formula; symmetry; system; theory; remark; orientationally averaged effective hole mass (harmonic average) [m0]
CS₂; No. 64; at p = 2 GPa; PBEsol+D3; doubtful; 0.955